{"formula": "B2 ScAg", "sg": "Pm-3m", "xc": "WC", "conventional cell volume [Å³]": 38.70, "number of atoms in the cell": 2, "volume per atom [Å³]": 19.35}
{"formula": "Mn3CdGe2", "sg": "P6/mmm", "xc": "HISS", "remark": "doubtful", "cell volume V [Å³]": 120.3, "number of atoms in the cell": 6}
{"formula": "K2Th2O5", "sg": "C2/m", "xc": "DFT (PBEsol)", "volume of the unit cell (18 atoms) [Å³]": 353.5}
{"formula": "Cd2GeSiO6", "sg": "R3", "xc": "SevenNet-0 (machine-learned potential)", "unit cell volume (hexagonal axes) [Å³]": 338.4, "number of formula units Z": 3}